{"compound": "SrIr2Ge2", "space_group": "I4/mmm", "method": "r²SCAN", "stiffness coefficient c11 [GPa]": 241, "stiffness coefficient c12 [GPa]": 82.7, "stiffness coefficient c13 [GPa]": 58.4, "stiffness coefficient c33 [GPa]": 122, "stiffness coefficient c44 [GPa]": 70.4, "stiffness coefficient c66 [GPa]": 99.9}